Calculated properties

formula  space group  case  functional  remark  result  measured
In1 O4 Pd2  I4_1/a, no. 88  -  DFT (r2SCAN)  -  shear modulus μ 69 GPa; Young modulus 182 GPa  -
O14 Os3 Sn15  Cm, no. 8  189Os Mössbauer spectroscopy  DFT (r2SCAN)  -  site-averaged isomer shift δIS referenced to a ¹⁸⁹Ir source 0.70 mm/s  -
La2 Mg6 Y1  P6/mmm, no. 191  -  DFT (r2SCAN)  -  interband contribution to ε2 at 0.5 eV 75; interband contribution to ε2 at 0.75 eV 54; interband contribution to ε2 at 1 eV 45; interband contribution to ε2 at 1.25 eV 36; interband contribution to ε2 at 1.5 eV 27; interband contribution to ε2 at 2 eV 17  -
Fe1 Ni4 Pt4  I4/mmm, no. 139  -  DFT (r2SCAN)  -  Drude plasma frequency 5.80 eV; √⟨v_F²⟩ 5.58 ×10⁵ m/s; electrical resistivity times electron MFP 9.57 ×10⁻¹⁶ Ω m²; minimum unscreened plasma frequency 5.67 eV; largest intraband plasma frequency 5.86 eV; electrical resistivity times electron mean free path (ρ·λ) for transport along the best axis 9.57 ×10⁻¹⁶ Ω m²  -
B7 Fe8 Li16 Mg1 O32  P1, no. 1  -  hybrid DFT (HSE06)  -  ρ 3.16 g cm⁻³; signed distance to the hull of all other phases (positive above) 69 meV per atom  -
Se1 Si1 Th1  I4/mmm, no. 139  electron carriers  HSE06+SOC  -  absolute Seebeck coefficient S(T = 600 K) at doping level N = 1e+19 cm⁻³ 31 μV/K; absolute Seebeck coefficient S(T = 600 K) at doping level N = 1e+20 cm⁻³ 22 μV/K; absolute Seebeck coefficient S(T = 600 K) at doping level N = 1e+21 cm⁻³ -61 μV/K  -
Na2CaCoCl6  R3  -  r2SCAN+U  -  Nv at room temperature 7.8e+20 cm⁻³; splitting between the top valence band and the next same-spin band 0.00 eV; depth of the opposite-spin valence-band top below the VBM 0.03 eV  -
calcite-type vanadium borate  R-3c, no. 167  -  r2SCAN+U  -  Bader partial charge averaged over V sites 2.02 e; Bader partial charge averaged over B sites 2.42 e; Bader partial charge averaged over O sites -1.48 e  -
Br6 Ni1 Rb1 Tl1  P312, no. 149  -  r2SCAN+U+rVV10  -  Ni–Br nearest-neighbor distance 2.57 Å; Tl–Br nearest-neighbor distance 2.76 Å; Rb–Br nearest-neighbor distance 3.37 Å  -
Al1 Cr2 V2  R-3m, no. 166  -  DFT (r2SCAN)  The state that began with all its spins parallel has lost its moments, and lies 56 meV per spin above this order in r2SCAN, which is far less than parallel spins do in the model. So its spins don't follow the model, and none of these values can be relied on  antiferromagnetic transition temperature 1090 K; mean-field transition temperature TMF 1720 K; paramagnetic Curie temperature θp -2100 K; bandwidth of spin-wave excitations 523 meV; largest spin-wave velocity 120 km/s; lowest magnon velocity 79 km/s  -
ScRhPtAu  Pmmm  -  DFT (r2SCAN)  -  Sc 3d partial density of states at the Fermi level per eV per Sc atom 0.35; Rh 4d partial density of states at the Fermi level per eV per Rh atom 1.32; Pt 5d partial density of states at the Fermi level per eV per Pt atom 0.55; Au 5d partial density of states at the Fermi level per eV per Au atom 0.29  -
Ag1 B1 S2  C2/c, no. 15  (010) facet, terminated by 2 S, with Ag beneath  r2SCAN+rVV10  -  outward shift δz of outer S atoms with respect to mid-slab 0.05 Å  -
Na3AlF6 (sodium hexafluoroaluminate)  I4/mmm, no. 139  pressurized to 20 GPa  hybrid DFT (HSE06)  -  dilatation ΔV/V -22.92 %  -
Ba2ZnSbP  P21/m  -  r2SCAN+SOC  The undoped crystal's own electrons and holes change the coefficient by 10 μV/K or more up to 10¹⁸ per cm³ at 600 K and up to 10¹⁹ at 900 K, and the second set's often at heavier doping and lower temperature too. Those values hang on the gap, and on giving electrons and holes the same relaxation time. r2SCAN usually makes a gap too narrow. HSE06 gives these bands a gap of 0.92 eV  largest principal value of the undoped σ/τ tensor at 600 K 0.040 ×10¹⁸ per Ω m s; largest principal value of the undoped σ/τ tensor at 900 K 0.55 ×10¹⁸ per Ω m s; undoped electrical conductivity over relaxation time along the second principal axis at 600 K 0.011 ×10¹⁸ per Ω m s; undoped electrical conductivity over relaxation time along the second principal axis at 900 K 0.15 ×10¹⁸ per Ω m s; undoped electrical conductivity over relaxation time along the third principal axis at 600 K 0.0068 ×10¹⁸ per Ω m s; undoped electrical conductivity over relaxation time along the third principal axis at 900 K 0.082 ×10¹⁸ per Ω m s  -
Aurivillius-phase calcium bismuth tantalate  Cmc2_1, no. 36  fluorine-on-oxygen substitution, 4a (0, 0.33, 0.43), allowed μi giving the lowest defect ΔHf  r2SCAN with HSE06 band edges  further charges may be stable  charge-state +1 formation energy (EF at the VB maximum) -2.34 eV  -
SiTe (silicon monotelluride)  Imma, no. 74  lattice fixed to that of SiSe  r2SCAN+D3(BJ)  -  avg. NN distance rNN 2.382 Å; average distance from the Te site to its 2 nearest neighbors 2.449 Å  -
C12H11N3O  P21  -  r2SCAN+rVV10  -  average Bader volume of C 10.7 Å^3; average Bader volume of H 5.7 Å^3; average Bader volume of O 14.8 Å^3; average Bader volume of N 12.8 Å^3  -
Y3Al5Si  P-62m  spin-orbit: if heavy  isotropic Eliashberg theory in r2SCAN  -  isotropic Eliashberg Tc (r2SCAN, SOC-corrected where applicable) 0.0 K  -
Ga1 Ir2 Mn1  Fm-3m, no. 225  -  DFT (r2SCAN)  -  incompressibility 238 GPa  -
Al2 Cu3 Ga1 Se6  C2, no. 5  p-type carriers  r2SCAN+SOC  The undoped crystal's own electrons and holes change the coefficient by 10 μV/K or more up to 10¹⁸ per cm³ at 900 K, and the second set's often at heavier doping and lower temperature too. Those values hang on the gap, and on giving electrons and holes the same relaxation time. r2SCAN usually makes a gap too narrow. HSE06 gives these bands a gap of 1.87 eV  absolute Seebeck coefficient S(T = 900 K) at doping level N = 1e+18 cm⁻³ 707 μV/K; absolute Seebeck coefficient S(T = 900 K) at doping level N = 1e+19 cm⁻³ 532 μV/K; absolute Seebeck coefficient S(T = 900 K) at doping level N = 1e+20 cm⁻³ 338 μV/K; absolute Seebeck coefficient S(T = 900 K) at doping level N = 1e+21 cm⁻³ 164 μV/K  -
Fe1 Ga1 Sc1  C2/m, no. 12  -  r2SCAN+SOC  -  MAE density 0.17 MJ/m³; magnetic anisotropy energy (MAE) 0.052 meV per magnetic atom; magnetic anisotropy field HK 1.0 T; dimensionless magnetic hardness (κ) 1.09; theoretical (BH)_max 36 kJ/m³; spin magnetization 0.42 T  -
β-ZrSi  Cmcm  -  DFT (r2SCAN)  -  mean ε2 over 800–2500 nm (interband only, no Drude term) 36  -
IO3  P-1  -  r2SCAN and r2SCAN+rVV10  -  ε_inf 4.78; ionic contribution to the dielectric constant 15.9; refractive index (RI) 2.19; double refraction 0.647; reflectivity below the band gap 0.139; optical polarizability 7.13 Å³ per formula unit  -
Np1 O8 Rb1 V2  C2/m, no. 12  -  r2SCAN shifted to the HSE06 gap  -  direct absorption onset at α = 1 μm⁻¹ 3.17 eV; calculated onset–gap separation (E_onset − E_gap) 0.35 eV; direct absorption onset at α = 10 μm⁻¹ 3.51 eV; optical absorption coefficient for vertical transitions at a wavelength of 589 nm 0.00 per μm; theoretical maximum power conversion efficiency of a 0.5 μm thick solar cell from direct absorption 3.5 %  -
Al3 Ba1 Ir2  Cmcm, no. 63  -  DFT (r2SCAN)  -  electric field gradient (EFG) Vzz at barium nuclei -13.7 ×10²¹ V/m²; Ba-site field-gradient asymmetry parameter 0.68; unsigned quadrupole coupling constant (QCC) of Ba 78.2 MHz; max. NQR freq. (Ba) 42.0 MHz  -
Cd1 Cu2 S3 Se1 Sn1  P1, no. 1  -  SevenNet-l3i5 (machine-learned potential)  -  average volume per atom 22.6 Å^3/atom  -
C1 Cl1 Gd2 N3  Cmmm, no. 65  -  DFT (r2SCAN)  -  energy above the convex hull 0.0 meV per atom; cohesive energy 6.02 eV per atom; ρ 5.95 g cm⁻³  -
Fe1 Hf3 Sc3 Te2  Amm2, no. 38  -  DFT (r2SCAN)  -  magnetization M 0.15 Bohr magnetons per atom  -
PuP (plutonium monophosphide)  Fm-3m, no. 225  -  DFT (r2SCAN)  -  magnetization M 2.50 Bohr magnetons per atom  saturation moment per atom 0.21 μB (NaCl type, magnetization)
Cu2 Pt1  P-3m1, no. 164  -  HSE12s  -  D(E) averaged from about 0.2 eV below to about 0.2 eV above EF 0.260 states/eV per atom  -
Ge1 Sr2 Te4  P2_1/m, no. 11  -  DFT (r2SCAN)  -  harmonic mean of the directional hole effective masses 0.374 m₀  -
P21/c MoO2(010) on P4/mmm TiAlN2(001) [rock salt (100)]  -  -  r2SCAN+rVV10  -  work of separation W_sep 2.14 J/m²; smallest cross-interface atomic separation 1.84 Å; contact potential difference (CPD) 4.37 eV  -